Simulation summary

| Formula | Symmetry | System | Method | Wavenumber of the lowest-lying optical phonon at the Brillouin zone centre (negative if imaginary) [cm⁻¹] |
|---|---|---|---|---|
| CaMnRhP2 | I-4m2 | +1% uniaxial strain along [100] | r²SCAN | 170.2 |
| hafnium titanium oxide HfTi2O | Cmmm, no. 65 | - | LDA | 160.9 |